Simulation summary

* Si₃Ge(112) [P4̄m2] [diamond structure (110)]/CuGaSe₂(110) [I4̄2d] stack: r2SCAN+rVV10 with dielectric-dependent hybrid r2SCAN band edges (remark: not checked against measurements) valence offset (film less substrate) 0.43 eV, conduction offset (film less substrate) -0.09 eV
* F-43m GaP(110) on F-43m SiC(110): r2SCAN+rVV10 with HSE06 band edges valence offset (film less substrate) 0.784 eV, conduction offset (film less substrate) 0.773 eV